tetragonal B2Ir2LaN (space group I4/mmm, #139) by r2SCAN+rVV10+SOC → density of electronic states g(E) within roughly 0.2 eV on either side of the Fermi level 0.185 states/eV per atom
Cu4Si (space group Cmmm) by PBEsol → density of electronic states g(E) within roughly 0.2 eV on either side of the Fermi level 0.347 states/eV per atom, Voigt–Reuss–Hill shear modulus 41.82 GPa, modulus of elasticity (Hill average) 114.3 GPa, ħω_p (directional average) 7.624 eV, direction-averaged ρλ 7.841 10⁻¹⁶ Ω m², Poisson's ratio (Hill) 0.366